First-principles data

r²SCAN+rVV10 run on La3Bi2S in P-3m1, No. 164 finished: average Bader charge of La = 1.55 e, average Bader charge of Bi = -1.56 e, average Bader charge of S = -1.53 e
hybrid DFT (HSE06) run on monoclinic hafnia in P21/c, No. 14, indium-lithium pair (In_Hf–Li_i) finished: charge-state transition level (+/0) referenced to the VBM = 0.31 eV, charge-state transition level (+/0) under the CBM = 5.38 eV